{"compound": "ScPtGe", "space_group": "P-62m, no. 189", "method": "DFT (r2SCAN)", "Sc 3d partial density of states at the Fermi level per eV per Sc atom": 0.35, "Pt 5d partial density of states at the Fermi level per eV per Pt atom": 0.14, "Ge 4s partial density of states at the Fermi level per eV per Ge atom": 0.025, "Ge 4p partial density of states at the Fermi level per eV per Ge atom": 0.15}
{"compound": "Fe2TiSi", "space_group": "Fm-3m", "system": "(111) surface, no spin", "method": "DFT (r2SCAN)", "remark": "may be polar", "surface energy per unit area [J/m²]": 3.51}
{"compound": "SrAuScS3", "space_group": "P21/m", "method": "DFT (r2SCAN)", "remark": "metallic, and in good metals electrons carry most of the heat", "Pugh's ratio B/G": 2.06, "vl [km s⁻¹]": 4.10, "shear-wave speed cs [km s⁻¹]": 2.23, "average acoustic velocity [km s⁻¹]": 2.48, "characteristic Debye temperature Θ [K]": 264, "κ_min [W/m·K]": 0.61}
{"compound": "CsK2Sr2Cl7", "space_group": "C2/m", "method": "r2SCAN+rVV10 shifted to the HSE06 gap", "n(589 nm) at 34° from c": 1.58, "b-axis refractive index at 589 nm": 1.58, "n (λ = 589 nm, E at 49° to a)": 1.59}
{"compound": "NaSnI3", "space_group": "Cmc21, no. 36", "method": "M08-HX", "calculated bandgap energy [eV]": 4.82}
{"compound": "amorphous Si58H37O5 at 1.886 g/cm³", "method": "r2SCAN+rVV10", "remark": "a learned potential made the glass", "Young modulus [GPa]": 54.295, "average number of nearest neighbors per atom": 3.828, "mean bond distance [Å]": 2.276, "formation energy [eV atom⁻¹]": -0.049, "pressure [GPa]": 1.275}
{"compound": "Sr3RuO5", "space_group": "C2/c, no. 15", "method": "DFT (r2SCAN)", "maximum on-site magnetic moment [μ_B]": 1.11, "magnetization [T]": 0.00, "energy of the lowest non-ferromagnetic order relative to the ferromagnetic state [meV per magnetic atom]": -7}
{"compound": "Sc2O2Se", "space_group": "P63/mmc, no. 194", "system": "T = 600 K", "method": "DFT (r2SCAN)", "κL along a in a single 100 nm grain [W/m·K]": 5.2, "single-grain lattice thermal conductivity κl (b axis, 100 nm grain) [W/m·K]": 5.2, "phonon thermal conductivity in the c direction inside one 100 nm grain [W/m·K]": 4.9}
{"compound": "Na4Tl3CoO8", "space_group": "R-3m, no. 166", "method": "r2SCAN shifted to the HSE06 gap", "refractive index extrapolated to infinite wavelength": 2.17, "high-frequency dielectric constant ε∞": 4.70, "n(589 nm)": 2.29, "birefringence in the long-wavelength limit": 0.221, "refractive-index anisotropy at 589 nm": 0.278, "photon energy at which the direct absorption coefficient reaches 1 μm⁻¹ [eV]": 2.60}
{"compound": "RbYbGaTe3", "space_group": "Cmcm, no. 63", "method": "r2SCAN+rVV10", "magnetization [T]": 0.012, "spin polarisation at the Fermi level [%]": -85}
{"compound": "Ga2O3(100) [C2/m] deposited on Mg2SiO4(100) [Pnma]", "method": "r2SCAN+rVV10", "interfacial work of separation [J/m²]": 1.22, "shortest nearest-neighbor distance across the interface [Å]": 1.93, "potential step due to the interface dipole [eV]": 1.30}
{"compound": "AgNiRhF6", "space_group": "P42nm, no. 102", "method": "r2SCAN+U", "remark": "has imaginary modes; without LO-TO splitting", "highest Γ-point phonon frequency [cm⁻¹]": 529}